With r2SCAN+U, we obtain for Ba₃Mn₂O₅F₂ in I4/mmm a magnetic moment per formula unit of 0.00 μB. With mBEEF, we obtain for CrSb3S8 in R-3m a total magnetic moment of 1.89 μB/formula unit.